First-principles data

compound, space group, case, theory, remark, result
ScAs3Se4Te2, Cm, on the lattice of ScSb3Se4Te2, r²SCAN+D3(BJ), -, lowest optical phonon frequency at Γ (imaginary shown as negative) -73.81 cm⁻¹
tetragonal Ru3TiZr2, P4/mmm, -, r²SCAN, -, bulk elastic modulus 202 GPa
BaMgSn2O6, R3, -, vdW-DF-C09, -, computed E_g^dir 2.135 eV
tetragonal Pd4Ti2HfSb4, I-42m, -, r²SCAN, -, "r.m.s. amplitude of thermal vibration of Hf along the c-axis at T = 298 K 0.070 Å; u_rms,⊥c(Hf, 298 K) 0.070 Å; r.m.s. amplitude of thermal vibration of Ti along the c-axis at T = 298 K 0.078 Å; u_rms,⊥c(Ti, 298 K) 0.077 Å; r.m.s. amplitude of thermal vibration of Pd along the c-axis at T = 298 K 0.080 Å; u_rms,⊥c(Pd, 298 K) 0.079 Å"
Sr3AlSb3, Cmce, "Al on Sb's site, site 8f at 0 0.21 0.39", r²SCAN+rVV10 with HSE06 band edges, -, "E_ZPL (electron capture, initial charge 0) 0.55 eV; lattice reorganization energy λ (e⁻ capture, initial q = 0) 0.28 eV; mean phonon energy of the q → q − 1 electron-capture transition with q = 0 18 meV; lower limit of the Huang-Rhys parameter for electron capture at q = 0 15.9; classical electron capture barrier for charge state 0 0.07 eV"
monoclinic (NH3OH)2TiF6·2H2O, P2_1/c, -, r²SCAN+U+rVV10, -, elastic constant C46 2.7 GPa
NaSi3As3, Cmc21, "bands: hse06, direction: fastest, kelvin: 300, field: 100, length: 50", ensemble Monte Carlo (on r²SCAN's valleys corrected by HSE06), with couplings borrowed from higher states, peak electron drift velocity 0.88 10⁷ cm/s; E-field to attain 90% of max. electron velocity 85 kV/cm; drop in electron drift velocity from its peak to its value at twice the peak field 8 %; electron drift velocity v_d at E = 100 kV/cm 0.85 10⁷ cm/s; average electron energy at 100 kV/cm 0.140 eV; average electron velocity over the first 50 nm at 100 kV/cm 0.88 10⁷ cm/s
spinel Cr2ZnO4, -, -, revPBE+D3, the highest polar mode's, transverse optical phonon frequency at the Γ point 594 cm⁻¹
RaLaMgRuO6, I-4, -, r²SCAN, -, mean Ru spin moment together with the spin it induces in its surroundings 2.91 μ_B
monoclinic Cu3TiP4O16, Pm, -, r²SCAN, -, energy above the hull (EAH) 75 meV/atom; crystal binding energy relative to isolated atoms 5.09 eV per atom; mass per unit volume 3.48 g/cm^3
orthorhombic MgGeN2, Pna2_1, -, "AMSET without the carriers' screening of phonons (r²SCAN's bands fitted to HSE06's, with spin-orbit coupling)", -, "ratio of POP to total scattering rate for holes in the pristine crystal at T = 900 K 88 %; AMSET p-type PF_best/PF_worst at 900 K and the optimal doping for the best axis 1.6; (S²σ)_max for hole doping along the highest-PF axis (AMSET, T = 900 K) 5.3 μW/(cm K²); AMSET-predicted p-type electrical conductivity at a carrier density of 10¹⁹ cm⁻³ and T = 900 K 3 S/cm; hole drift mobility μ computed using AMSET at a carrier density of 10¹⁹ cm⁻³ and 900 K 2 cm²/(V s)"
Ag2MgSbSe4, I-4, -, r²SCAN+rVV10, -, Bader partial charge averaged over Ag sites 0.33 e; Bader partial charge averaged over Mg sites 1.64 e; Bader partial charge averaged over Sb sites 1.05 e; Bader partial charge averaged over Se sites -0.84 e
melt-quenched amorphous TiO2, -, "nitrogen interstitial, mean over sites", HSE06, this method missed its lab check; a learned potential made the glass, "vertical charge transition level above the VBM, charge -3 to -2 1.02 eV; E_CBM − ε_vert(-3→-2) 3.21 eV"
hexagonal PdY8, P-62m, -2.4% biaxial strain in the (0001) plane, HSE06, -, computed energy gap 0.00 eV
"I-42d AgInS2(110) on I-42d AgAlSe2(110), fit 2", -, -, HSE06, not checked against measurements, VBO (AgInS2 relative to AgAlSe2) -0.08 eV; CBO (AgInS2 relative to AgAlSe2) -0.93 eV
cubic MgAg(110) on a cubic ZnS(110) substrate, -, -, r²SCAN+rVV10, -, shortest interfacial contact distance 2.52 Å; dipole-induced potential shift at the interface -0.455 eV
triclinic FeS2O6, P-1, at 300 K, r²SCAN+U, -, upper cut-off frequency enclosing 50% of the integrated spectral thermal conductivity κ(ω) for 100 nm grains 51 cm⁻¹; upper cut-off frequency enclosing 90% of the integrated spectral thermal conductivity κ(ω) for 100 nm grains 150 cm⁻¹
tetragonal Bi2MgO6, P4_2/mnm, "nitrogen substituting for oxygen (site 1 of 2), 1 in 24", r²SCAN, -, "lattice parameter along the a axis 4.863 Å; cell parameter along the c axis 9.759 Å; doped-site bond distance d_avg, averaged over the 3 nearest neighbours 2.173 Å; per-atom volume change ΔV/V_0 0.798 %"
NaCdSb, P4/nmm, -, r²SCAN, -, lattice parameter along the a axis 4.643 Å; cell parameter along the c axis 7.679 Å
orthorhombic InCdKAs2, Pnma, -, HSE06+D3, -, total magnetic moment per atom 0.00 Bohr magnetons per atom
orthorhombic PtMo, Pmma, -, r²SCAN, -, ω_max 251 cm⁻¹; average phonon wavenumber 164 cm⁻¹; Debye characteristic temperature from the first moment of the phonon spectrum 314 K; largest gap in the vibrational density of states (VDOS) 0 cm⁻¹; zero-point energy (ZPE) 30.5 meV/atom; c_v at 298 K 0.162 J/(g K)
ZnZr–amorphous ZrO2 interface, -, -, r²SCAN with HSE06 band edges, a learned potential made the glass; doubtful, hole Schottky barrier 4.121 eV
orthorhombic Ir2HfSc3, Pmc2_1, -, r²SCAN, -, Bader partial charge averaged over Sc sites 1.48 e; Bader partial charge averaged over Hf sites 1.44 e; Bader partial charge averaged over Ir sites -2.93 e
monoclinic Mo3GaN5, P2_1/m, -, r²SCAN, -, mass per unit volume 7.27 g/cm^3; formation energy with respect to competing phases 100 meV/atom; crystal binding energy relative to isolated atoms 5.33 eV per atom; electronic DOS g(E_F) 0.08 per eV per atom